DFT results

PET-OMAD-S (machine-learned potential) predicts that HfSiC2 (P3m1) has a cell volume V (Z = 1) of 52.13 Å³. MACE-MPA-0 (machine-learned potential) gives CsK3 (P4/mmm) a cell volume V of 334.5 Å³ and a number of formula units Z of 1. r2SCAN+U predicts that monoclinic yttrium nickelate (C2/m, No. 12) has a cell volume V (20 atoms) of 211.4 Å³. r²SCAN predicts that tetragonal In2SeI4 (I4/mmm, No. 139) has a cell volume V (Z = 2) of 580.3 Å³. r²SCAN gives cubic Al4GeS4 (Pa-3, No. 205) a cell volume V (Z = 8) of 1531 Å³ and a volume per atom of 21.27 Å³. GGA-PBEsol gives tetragonal V3NbN4 (I4/mmm, No. 139) a cell volume V of 144.7 Å³, a number of atoms in the cell of 16 and a volume per atom of 9.043 Å³. PBE+D3(BJ) predicts that orthorhombic In3Ga2P2As3 (Imm2, No. 44) has a cell volume V of 504.3 Å³ and a number of atoms in the cell of 20. r²SCAN gives trigonal RbInSiO4 (P31c, No. 159) a cell volume V (14 atoms) of 240.8 Å³. r2SCAN+rVV10 predicts that orthorhombic Sr2TaN3 (Cmc2_1, No. 36) has a cell volume V (24 atoms) of 383.5 Å³. GGA-PBEsol predicts that CaZn3Ga (I4mm) has a cell volume V (Z = 2) of 182.9 Å³. SevenNet-0 (machine-learned potential) predicts that tetragonal CaOsO2S (P4/mmm, No. 123) has a cell volume V of 75.19 Å³ and a number of formula units Z of 1. r2SCAN+rVV10 predicts that Cs2PoSe3 (Cm) has a cell volume V of 500.6 Å³ and a number of atoms in the cell of 12. PET-OMATPES (a learned potential that was trained on r2SCAN), at its own relaxed structure and not DFT's gives L12 Pd3Sn a cell volume V of 64.36 Å³, a number of formula units Z of 1 and a volume per atom of 16.09 Å³. r²SCAN gives Pd3Be (I-42m) a cell volume V (Z = 8) of 419.2 Å³. SevenNet-0 (machine-learned potential) gives tetragonal Pd5Cu2Sb (I4/mmm, No. 139) (remark: doubtful: it relaxed to a cell whose proportions differ from the given one's by over 8%) a cell volume V of 241.1 Å³ and a number of formula units Z of 2. GGA-PBEsol predicts that W2NbSi6 (Fmmm) has a cell volume V (Z = 4) of 493.1 Å³ and a volume per atom of 13.70 Å³.